2D heterostructure ZrSeS/PtS₂ | r²SCAN+rVV10 with HSE06 band edges | barrier height for electrons going from PtS₂ to ZrSeS: -0.592 eV
AlRbP₂Se₇ [No. 5] | r²SCAN+rVV10 | effective mass of electrons at an angle of 17° to the normal of the (100) plane: 0.30 m_e | electron effective mass along b: 0.96 m_e | electron effective mass m_e* at 17° from c: 3.5 m_e